When Fe3P (I-4) is measured, the formation enthalpy is -164 kJ/mol, or -0.425 eV/atom (298 K). According to revPBE+D3, schreibersite (Fe₃P) has a formation enthalpy of -0.5 eV atom⁻¹. According to hybrid DFT (HSE06), tetragonal YAu₂Si₂ [#139] has a formation enthalpy of -0.6 eV atom⁻¹. According to r²SCANh, orthorhombic Ca₈In₂O₁₁ [#63] has a formation enthalpy of -2.9 eV atom⁻¹. At the r²SCAN+rVV10 level, triclinic HfZr₂S₅Te [#1] (remark: doubtful: it includes the strain energy of another functional's geometry) shows a formation enthalpy of -1.7 eV atom⁻¹. In the lab, NbB2 (P6/mmm) shows a formation enthalpy of -251.2 kJ/mol, or -0.8678 eV/atom (298 K). According to BEEF-vdW, AlB2-type NbB₂ has a formation enthalpy of -0.7 eV atom⁻¹. At the r²SCAN+U level, monoclinic Co(VO)₂(PO₄)₂ [#14] shows a formation enthalpy of -2.4 eV atom⁻¹. According to DFT (LDA), cubic MoCd₄ [#229] has a formation enthalpy of 0.7 eV atom⁻¹. At the DFT (r2SCAN) level, monoclinic SrSnO [#11] shows a formation enthalpy of -1.8 eV atom⁻¹. According to DFT-PBEsol, SnSi5 [Cmc21] has a formation enthalpy of 0.2 eV atom⁻¹. At the r²SCAN+U+rVV10 level, Cu5MnBr12 [C2/m] shows a formation enthalpy of -0.6 eV atom⁻¹. According to DFT (r2SCAN), orthorhombic Rh₁₆TaW₇O₄₈ [#69] has a formation enthalpy of -1.6 eV atom⁻¹. According to DFT (r2SCAN), monoclinic Ba₂YCu₅S₆ [#12] has a formation enthalpy of -1.3 eV atom⁻¹. At the r²SCAN+rVV10 level, monoclinic C₁₁H₁₇NO₂ [#4] shows a formation enthalpy of -0.2 eV atom⁻¹. At the DFT (r2SCAN) level, rhombohedral Sc₂(SeO₃)₃·3H₂O [#161] shows a formation enthalpy of -1.6 eV atom⁻¹. According to PBEsol+SOC, rhombohedral Sn₂Si₃ [#166] (remark: doubtful: it includes the strain energy of another functional's geometry) has a formation enthalpy of 0.1 eV atom⁻¹. At the DFT (r2SCAN) level, BaPd6Sn4 [P-6m2] shows a formation enthalpy of -0.6 eV atom⁻¹. At the DFT (r2SCAN) level, FrH5I2O6F4 [P21/c] shows a formation enthalpy of -1.2 eV atom⁻¹. At the vdW-DF-cx level, Cs₃HSe₂O₈ phase III shows a formation enthalpy of -1.3 eV atom⁻¹. At the hybrid DFT (HSE06) level, rhombohedral HgGa₄P₄Se [#160] shows a formation enthalpy of -0.5 eV atom⁻¹. According to r²SCAN+rVV10, orthorhombic CuTiSn₂S₅ [#36] has a formation enthalpy of -0.8 eV atom⁻¹. At the vdW-DF3-opt2 level, orthorhombic IrSe₂ [#62] shows a formation enthalpy of -0.3 eV atom⁻¹. At the hybrid DFT (HSE06) level, trigonal NaAgTa₂N₄ [#164] shows a formation enthalpy of -0.7 eV atom⁻¹. According to DFT (r2SCAN), tetragonal Y₃RuZn₂ [#123] has a formation enthalpy of -0.4 eV atom⁻¹. At the DFT (r2SCAN) level, hexagonal Sc₃ZrB₈ [#191] shows a formation enthalpy of -0.9 eV atom⁻¹. At the DFT (r2SCAN) level, monoclinic Pt₈Ir₂Te₃Se₁₇ [#6] shows a formation enthalpy of -0.4 eV atom⁻¹. At the DFT (r2SCAN) level, monoclinic Mo₃ReSi₈ [#12] shows a formation enthalpy of -0.4 eV atom⁻¹. At the DFT (r2SCAN) level, tetragonal La₃YCo₈P₈ [#123] shows a formation enthalpy of -1.0 eV atom⁻¹. According to hybrid DFT (HSE06), rhombohedral Cs₈Pb₇CdO₁₂ [#146] has a formation enthalpy of -1.2 eV atom⁻¹. At the SevenNet-0 (machine-learned potential) level, tetragonal YAsO₂F₂ [#115] shows a formation enthalpy of -2.5 eV atom⁻¹. According to DFT (r2SCAN), orthorhombic Ti₃NbSn₂ [#65] has a formation enthalpy of -0.4 eV atom⁻¹. At the DFT (r2SCAN) level, orthorhombic Ti₄Ru₃Al [#47] shows a formation enthalpy of -0.7 eV atom⁻¹. At the PET-OMAD-S (machine-learned potential) level, rhombohedral Ge₃Pb₆C [#160] shows a formation enthalpy of 0.6 eV atom⁻¹.